First-principles data

CaTiIr2Ge (space group No. 119), neutral Ti on the Ca site (Ti_{Ca}), pure-element reservoirs, 25-atom supercell by HSE06 (remark: doubtful: it includes the strain energy of another functional's geometry) => formation energy 0.94 eV
C20H10F10 (space group No. 2) by r2SCAN+rVV10 shifted to the HSE06 gap => refractive index at long wavelengths 1.93, electronic permittivity 3.73, refractive index at 589 nm 2.43, birefringence at long wavelengths 0.943, birefringence at 589 nm 1.982, onset of direct absorption at 1 per μm 2.38 eV